Calculated properties

NaMgSb in P4/nmm
functional: r2SCAN+rVV10
calculated Kane energy at the minimum direct band gap: 0.59 eV
calculated energy of the absorption threshold above the fundamental gap: 0.51 eV